## L-Mg2NF, N_i center
hybrid DFT (HSE06) results
double donor level (2+/+) above Ev: 0.17 eV
double donor level (2+/+) below Ec: 3.43 eV
donor level (+/0) above Ev: 1.92 eV
donor level (+/0) below Ec: 1.68 eV
acceptor level (0/-) above Ev: 2.64 eV
acceptor level (0/-) below Ec: 0.96 eV

## SnCuTb₃S₇ (space group P6₃, no. 173), Cu antisite on the Tb site
r²SCAN with HSE06 band edges results
remark: 4f levels left out
double acceptor level (-/2-) above Ev: 1.28 eV
double acceptor level (-/2-) below Ec: 1.28 eV
transition level (2-/4-) above Ev: 2.41 eV
transition level (2-/4-) below Ec: 0.15 eV

## HgZn2S3 (space group Fdd2, No. 43), S_Hg center
r²SCAN with HSE06 band edges results
remark: further charges may be stable
double donor level (2+/+) above Ev: 0.17 eV
double donor level (2+/+) below Ec: 1.94 eV
donor level (+/0) above Ev: 0.72 eV
donor level (+/0) below Ec: 1.38 eV
transition level (0/2-) above Ev: 1.61 eV
transition level (0/2-) below Ec: 0.50 eV

## AgCu2PS4 (space group Pmn21), F on S's site, site 4b at 0.22 0.66 0.63
r²SCAN with HSE06 band edges results
transition level (+/-) above Ev: 1.25 eV
transition level (+/-) below Ec: 1.17 eV

## corundum-type In2O3, Mg_In center
hybrid DFT (HSE06) results
remark: further charges may be stable
acceptor level (0/-) above Ev: 0.81 eV
acceptor level (0/-) below Ec: 1.92 eV

## o-HfO2 (space group Pca21, No. 29), La_Hf–La_Hf center
PBE0 results
remark: the host may rearrange around La_Hf–La_Hf(+1)
donor level (+/0) above Ev: 1.07 eV

## non-crystalline Si42.86N57.14, Ge_Si center, mean over sites
DFT (r2SCAN) results
remark: the same calculation in HSE06 failed its lab check in oxides; a learned potential made the glass
donor level (+/0) above Ev: -0.17 eV
acceptor level (0/-) above Ev: 2.40 eV
double acceptor level (-/2-) above Ev: 2.20 eV
transition level (0/2-) above Ev: 2.30 eV

## Mg4HgS5 (space group R3m), Hg on S's site, site 3a at 0 0 0.95
hybrid DFT (HSE06) results
transition level (2+/0) above Ev: 1.27 eV
transition level (2+/0) below Ec: 1.02 eV

## C6H5K2NaO7 (space group P-1, No. 2), N_O center, site 2i at 0.41 0.09 0.2
r²SCAN+rVV10 with HSE06 band edges results
donor level (+/0) above Ev: 2.35 eV
donor level (+/0) below Ec: 3.89 eV
acceptor level (0/-) above Ev: 3.62 eV
acceptor level (0/-) below Ec: 2.62 eV

## Cu2HgO4 (space group I41/a, No. 88), Li_Hg center
hybrid DFT (HSE06) results
transition level (+/-) above Ev: 0.40 eV
transition level (+/-) below Ec: 1.21 eV

## LiTaO3 (space group Pnma, No. 62), W_Ta center
hybrid DFT (HSE06) results
donor level (+/0) above Ev: 3.17 eV
donor level (+/0) below Ec: 1.07 eV
acceptor level (0/-) above Ev: 4.05 eV
acceptor level (0/-) below Ec: 0.19 eV

## Mg2GaSbN4 (space group Pmn21), Mg on Ga's site
r²SCAN with HSE06 band edges results
remark: further charges may be stable
acceptor level (0/-) above Ev: 0.72 eV
acceptor level (0/-) below Ec: 1.92 eV